1. Be2CdHgS4 (beryllium cadmium mercury sulfide) (I-4): DFT (PBEsol) unit cell volume 299.7 Å³, number of atoms in the cell 16
2. Y2ScAuC (P4/mmm): r2SCAN meta-GGA unit cell volume 105.3 Å³, number of atoms in the cell 5
3. CsCl-type PdSc: SCAN unit cell volume 35.18 Å³, number of formula units Z 1
4. coloradoite (HgTe): r2SCAN+D4 unit cell volume (Z = 4) 280.7 Å³
5. W2AgTe4 (tungsten silver telluride) (P3m1): vdW-DF3-opt2 unit cell volume 173.2 Å³, number of atoms in the cell 7
6. LaMoO3 (lanthanum molybdenum oxide) (R-3c): r2SCAN meta-GGA unit cell volume (hexagonal axes) 393.6 Å³, number of formula units Z 6, volume per atom 13.12 Å³
7. Ta3CN2 (Imm2): MACE-MPA-0 (machine-learned potential) unit cell volume 277.3 Å³, number of formula units Z 4, volume per atom 11.55 Å³
8. Zr3PdGa3 intermetallic (Cmcm): r2SCAN meta-GGA unit cell volume (28 atoms) 515.5 Å³, volume per atom 18.41 Å³
9. K2Pb3P (potassium lead phosphide) (R-3m): DFT (PBE) unit cell volume (hexagonal axes, Z = 3) 582.7 Å³
10. Sr3Al2P4 (strontium aluminum phosphide) (C2/c): r2SCAN meta-GGA unit cell volume 897.8 Å³, number of formula units Z 4
11. Pb6CdTe7 (lead cadmium telluride) (I4/mmm): r2SCAN+rVV10 unit cell volume 932.5 Å³, number of formula units Z 2, volume per atom 33.30 Å³
12. Ag2TeS (Cmc21): DFT-LDA unit cell volume 365.5 Å³, number of atoms in the cell 16